We ran r²SCAN+U on Cu2O4Zn (I41/a, No. 88) and found that its volume of the conventional unit cell (Z = 4) is 270.2 Å³.
When ThCo5 (P6/mmm) is calculated with PBE, the volume of the conventional unit cell is 85.02 Å³ and the number of formula units Z is 1.
When Mn3Pt (P63/mmc, No. 194) is calculated with PET-OMat-S (machine-learned potential), the volume of the conventional unit cell is 97.07 Å³ and the number of formula units Z is 2.
We ran r²SCAN+D3(BJ) on AgAsAuO4P (Pm, No. 6) and found that its volume of the conventional unit cell is 242.6 Å³, its number of formula units Z is 2 and its volume per atom is 15.16 Å³.
We ran PET-OMat-S (machine-learned potential) on Co3RuY2 (R-3m, No. 166) and found that its volume of the conventional unit cell (hexagonal axes) is 286.7 Å³ and its number of atoms in the cell is 18.
When CrMn2Te3 (P6322, No. 182) is calculated with r²SCAN+rVV10, the volume of the conventional unit cell is 285.5 Å³ and the number of atoms in the cell is 12.
When AlB5Mg2 (R-3m, No. 166) is calculated with r2SCAN, the volume of the conventional unit cell (hexagonal axes) is 467.0 Å³, the number of formula units Z is 6 and the volume per atom is 9.730 Å³.
We ran PBE on ReCoP (Pnma) and found that its volume of the conventional unit cell (Z = 4) is 143.2 Å³.
We ran r2SCAN on Mg6SrZn4 (P-6m2, No. 187) and found that its volume of the conventional unit cell (11 atoms) is 232.5 Å³ and its volume per atom is 21.14 Å³.
When Ba25O32Ra7 (R-3m, No. 166) is calculated with r2SCAN, the volume of the conventional unit cell (hexagonal axes, 192 atoms) is 4184 Å³.
When CuRe8Si5 (P4/mmm, No. 123) is calculated with r2SCAN, the volume of the conventional unit cell is 185.5 Å³, the number of atoms in the cell is 14 and the volume per atom is 13.25 Å³.
When CuLuS2SeSr (Cmcm, No. 63) is calculated with r2SCAN, the volume of the conventional unit cell is 536.6 Å³, the number of formula units Z is 4 and the volume per atom is 22.36 Å³.
When SrCuO2 (Cmmm) is calculated with r²SCAN+D3(BJ)-ATM, the volume of the conventional unit cell (8 atoms) is 104.2 Å³.
We ran r²SCAN+rVV10 on Cu2HgO4Sn2 (Pm, No. 6) and found that its volume of the conventional unit cell is 959.0 Å³, its number of atoms in the cell is 72 and its volume per atom is 13.32 Å³.
We ran HSE06 on BaNb2Te4 (Pbcm, No. 57) and found that its volume of the conventional unit cell (28 atoms) is 857.6 Å³.
We ran LDA on WMoRu2 (P4/mmm) and found that its volume of the conventional unit cell is 56.51 Å³ and its number of formula units Z is 1.
We ran PBE on Al5As6GaIn2N2 (Cm, No. 8) and found that its volume of the conventional unit cell is 678.9 Å³ and its number of formula units Z is 2.
We ran HSE06 on LuAl3SiC4 (P3m1) and found that its volume of the conventional unit cell is 105.3 Å³ and its number of formula units Z is 1.
When C2CaFe2 (I4/mmm, No. 139) is calculated with PET-OMat-S (machine-learned potential), the volume of the conventional unit cell (Z = 2) is 118.4 Å³.
When HfN6TiZr4 (P3m1, No. 156) is calculated with PBEsol, the volume of the conventional unit cell is 135.9 Å³ and the number of formula units Z is 1.
When chalcopyrite MgSiAs2 (I-42d) is calculated with PET-MAD-S 1.6 (machine-learned potential), the volume of the conventional unit cell is 375.4 Å³ and the number of atoms in the cell is 16.
When ZrF4 (Ccce) is calculated with HSE06+D3, the volume of the conventional unit cell is 247.7 Å³, the number of formula units Z is 4 and the volume per atom is 12.39 Å³.
When Ba2O6RuTi (P4/mmm, No. 123) is calculated with r2SCAN, the volume of the conventional unit cell is 127.2 Å³ and the number of atoms in the cell is 10.
We ran r2SCAN on HNa2O5PZn (P21/c, No. 14) and found that its volume of the conventional unit cell is 469.2 Å³ and its number of formula units Z is 4.